First-principles data

r2SCAN+D3(BJ) run on C13H10N4Te5 (C2) finished: volume of the unit cell = 941.5 Å³, number of atoms in the cell = 64
PET-MAD-S 1.6 (machine-learned potential) run on AlTlP2 (No. 122) finished: volume of the unit cell = 379.1 Å³, number of formula units Z = 4
PET-OMat-S (machine-learned potential) run on RuNiCu2Al4 (No. 47) finished: volume of the unit cell (8 atoms) = 104.0 Å³
HISS run on Co2Rh3NiAl6 (Immm) finished: volume of the unit cell (24 atoms) = 291.8 Å³
rev-vdW-DF2 run on NaYS4 (P4/nbm) finished: volume of the unit cell (Z = 2) = 244.8 Å³, volume per atom = 20.40 Å³
PBEsol run on ScIr2AuB2 (No. 65) finished: volume of the unit cell = 160.7 Å³, number of atoms in the cell = 12, volume per atom = 13.39 Å³
PBEsol run on Nb3TiC2Ge2 (No. 156) finished: volume of the unit cell (Z = 1) = 110.3 Å³
r2SCAN run on BaZrAs2 (P63/mmc) finished: volume of the unit cell = 214.4 Å³, number of atoms in the cell = 8, volume per atom = 26.80 Å³
GFN1-xTB (tight binding) run on Mo2S3Se (No. 8) (remark: doubtful: it relaxed to a cell whose proportions differ from the given one's by over 8%) finished: volume of the unit cell = 218.6 Å³, number of formula units Z = 2, volume per atom = 18.22 Å³
r2SCAN run on Sr2Ti2O5 (No. 123) finished: volume of the unit cell (9 atoms) = 117.2 Å³
PBEsol run on Sc3VFe4 (No. 166) finished: volume of the unit cell (hexagonal axes, Z = 3) = 326.5 Å³
PBE run on Mn3InSn (Pnma) finished: volume of the unit cell = 343.4 Å³, number of formula units Z = 4
SevenNet-l3i5+D3(BJ) (machine-learned potential) run on MgZnHf2O6 (No. 26) finished: volume of the unit cell = 224.7 Å³, number of formula units Z = 2
SevenNet-0 (machine-learned potential) run on SnGeSi6 (P-42m) finished: volume of the unit cell = 176.9 Å³, number of formula units Z = 1
SevenNet-0 (machine-learned potential) run on Ca4PdAg (No. 124) finished: volume of the unit cell = 360.5 Å³, number of atoms in the cell = 12
PET-MAD-S 1.6 (machine-learned potential) run on ZrTi3N4 (No. 12) finished: volume of the unit cell = 162.9 Å³, number of formula units Z = 2
r2SCAN run on Ru4Si3 (No. 62) finished: volume of the unit cell (Z = 4) = 355.3 Å³
PBEsol run on L10 PdAu (No. 123) finished: volume of the unit cell = 31.41 Å³, number of atoms in the cell = 2, volume per atom = 15.70 Å³
r2SCAN run on Er3Ir4Ge13 (No. 223) finished: volume of the unit cell = 716.8 Å³, number of formula units Z = 2
r2SCAN+rVV10 run on CuAuGa2Te2Se2 (C2) finished: volume of the unit cell (Z = 2) = 407.2 Å³
r2SCAN run on Pt17Ge9 (No. 38) finished: volume of the unit cell = 827.3 Å³, number of atoms in the cell = 52
rigid-ion Morse (force field) run on ZrGeO4 (No. 65) finished: volume of the unit cell (Z = 2) = 132.7 Å³
PBEsol run on LaAgZnAs2 (No. 156) finished: volume of the unit cell = 110.0 Å³, number of formula units Z = 1
PBEsol run on Sr2ZnPAs (No. 36) finished: volume of the unit cell = 506.9 Å³, number of atoms in the cell = 20
PBEsol run on NiCdInZn (No. 99) finished: volume of the unit cell = 65.50 Å³, number of formula units Z = 1, volume per atom = 16.38 Å³
r2SCAN run on ScZr2Sn (No. 63) finished: volume of the unit cell = 357.9 Å³, number of formula units Z = 4, volume per atom = 22.37 Å³
PBEsol run on RbKPdC2 (No. 156) finished: volume of the unit cell (Z = 1) = 123.7 Å³
r2SCAN run on Sr2MgAg (No. 160) finished: volume of the unit cell (hexagonal axes, 12 atoms) = 466.5 Å³
HSE06 run on CsRbCa2P2 (No. 99) finished: volume of the unit cell = 204.5 Å³, number of atoms in the cell = 6
PBE run on Cs2NaAlCl6 (No. 225) finished: volume of the unit cell (40 atoms) = 1133 Å³
r2SCAN run on TaSi (No. 198) finished: volume of the unit cell = 126.2 Å³, number of atoms in the cell = 8
r2SCAN run on Sc3Cu4Ga2 (No. 164) finished: volume of the unit cell (Z = 1) = 138.2 Å³